Calculated properties

formula  space group  system  functional  remark  heat of formation [eV atom⁻¹]  measured
LaPtAl₂Si  I4mm  -  r2SCAN  -  -1.03  -
Ba₂H₃Cl  P3̄m1  -  LAK  -  -1.28  -
Ca₃AuZn₃  C2/m  -  r2SCAN  -  -0.42  -
Mn2Co3Si  Cmmm  -  r2SCAN  -  -0.33  -
Cu₃W₁₃  Amm2  -  r²SCAN+SOC  -  0.28  -
Fe₀.₇₅In₀.₂₅PO₄  Cmcm  random-alloy phase  r²SCAN+U  -  -2.23  -
pyrite-type OsSe₂  -  on the r2SCAN structure  RPA  -  -0.29  formation enthalpy -120.1 kJ/mol (298.15 K)
TiNbMo  Imma  -  HSE06  doubtful: it includes the strain energy of another functional's geometry  0.09  -